{"formula": "CrFe4Pd", "sg": "F-43m", "xc": "mBEEF", "unit-cell volume (24 atoms) [Å³]": 316.8}
{"formula": "CaLa2Se4", "sg": "I-42d", "xc": "r2SCAN+rVV10", "unit-cell volume (28 atoms) [Å³]": 731.9}
{"formula": "YNi2Ga", "sg": "P63/mmc", "xc": "r2SCAN", "unit-cell volume (8 atoms) [Å³]": 130.5, "volume per atom [Å³]": 16.31}
{"formula": "CrPtF6", "sg": "P-31c", "xc": "PBEsol", "unit-cell volume [Å³]": 193.4, "number of atoms in the cell": 16, "volume per atom [Å³]": 12.09}
{"formula": "Ba4MgZr5O15", "sg": "Cmmm", "xc": "PBE", "unit-cell volume [Å³]": 741.5, "number of atoms in the cell": 50}
{"formula": "MgZr2N3I", "sg": "P4/mmm", "xc": "r2SCAN", "unit-cell volume [Å³]": 108.5, "number of atoms in the cell": 7, "volume per atom [Å³]": 15.51}
{"formula": "Rh4Ir6NiRu", "sg": "P-1", "xc": "r2SCAN", "unit-cell volume (Z = 1) [Å³]": 164.7}
{"formula": "SrFe2Si2O8", "sg": "P-3", "xc": "PBE+U", "unit-cell volume [Å³]": 195.9, "number of atoms in the cell": 13}
{"formula": "Gd2CoAl4Ge2", "sg": "I4/mmm", "xc": "PET-OMat-S (machine-learned potential)", "unit-cell volume (Z = 2) [Å³]": 339.7}
{"formula": "GaAlN2", "sg": "Pna21", "xc": "rev-vdW-DF2", "unit-cell volume [Å³]": 177.4, "number of atoms in the cell": 16}
{"formula": "EuPtAl2", "sg": "Cmcm", "xc": "r2SCAN", "unit-cell volume [Å³]": 335.6, "number of formula units Z": 4, "volume per atom [Å³]": 20.97}
{"formula": "ZrAu2Al2", "sg": "P-3m1", "xc": "r2SCAN", "unit-cell volume [Å³]": 97.60, "number of formula units Z": 1}
{"formula": "Al2InGaN4", "sg": "Cm", "xc": "PBEsol", "remark": "doubtful: it relaxed to a cell whose proportions differ from the given one's by over 8%", "unit-cell volume (32 atoms) [Å³]": 379.5}
{"formula": "Heusler Rh2MnGe", "sg": "Fm-3m", "xc": "vdW-DF3-opt2", "unit-cell volume (16 atoms) [Å³]": 218.1}
{"formula": "YbAuSb", "sg": "P63mc", "xc": "r2SCAN+rVV10", "unit-cell volume [Å³]": 141.4, "number of atoms in the cell": 6}
{"formula": "α-Mg", "xc": "PBEsol", "unit-cell volume [Å³]": 45.03, "number of atoms in the cell": 2}
{"formula": "Ag3FeO4", "sg": "I-42m", "xc": "r2SCAN+U", "unit-cell volume (16 atoms) [Å³]": 235.0, "volume per atom [Å³]": 14.69}
{"formula": "Cd3HgSb4As3P", "sg": "R3m", "xc": "PBEsol", "unit-cell volume (hexagonal axes) [Å³]": 863.5, "number of atoms in the cell": 36}
{"formula": "Pd6Au2B", "sg": "Fm-3m", "xc": "r2SCAN", "unit-cell volume [Å³]": 531.0, "number of formula units Z": 4, "volume per atom [Å³]": 14.75}
{"formula": "cinnabar CdTe", "sg": "P3221", "xc": "HSE06+D3", "unit-cell volume (6 atoms) [Å³]": 177.8, "volume per atom [Å³]": 29.63}
{"formula": "VSi2", "sg": "I4/mmm", "xc": "r2SCAN", "unit-cell volume [Å³]": 75.33, "number of formula units Z": 2}
{"formula": "NiSnN2", "sg": "I-42d", "xc": "r2SCAN", "unit-cell volume [Å³]": 204.3, "number of formula units Z": 4, "volume per atom [Å³]": 12.77}
{"formula": "Ce4AuCdCu2", "sg": "Pmmm", "xc": "SevenNet-0 (machine-learned potential)", "unit-cell volume [Å³]": 183.7, "number of formula units Z": 1}
{"formula": "In3Ga2Al2As7", "sg": "I-4m2", "xc": "LDA", "unit-cell volume (Z = 2) [Å³]": 684.8}
{"formula": "InOBr", "sg": "I4/m", "xc": "r2SCAN+rVV10", "unit-cell volume (Z = 8) [Å³]": 492.2}
{"formula": "TaNiB2", "sg": "Pnma", "xc": "PBE", "unit-cell volume [Å³]": 153.9, "number of atoms in the cell": 16}
{"formula": "Rb2CuTlF6", "sg": "Fm-3m", "xc": "PBEsol", "unit-cell volume (40 atoms) [Å³]": 652.0, "volume per atom [Å³]": 16.30}
{"formula": "BiSbS", "sg": "P-3m1", "xc": "r2SCAN+rVV10", "unit-cell volume [Å³]": 515.0, "number of atoms in the cell": 18}
{"formula": "YPtAuAg", "sg": "F222", "xc": "PBEsol", "unit-cell volume [Å³]": 290.0, "number of atoms in the cell": 16, "volume per atom [Å³]": 18.13}
{"formula": "Be5Ti", "sg": "P6/mmm", "xc": "rSCAN", "unit-cell volume (6 atoms) [Å³]": 56.13}
{"formula": "Rb2AuBr", "sg": "Cmcm", "xc": "WC", "unit-cell volume [Å³]": 603.4, "number of atoms in the cell": 16, "volume per atom [Å³]": 37.71}
{"formula": "Pd4Cu", "sg": "I4/mmm", "xc": "EAM (force field)", "unit-cell volume (Z = 2) [Å³]": 142.4}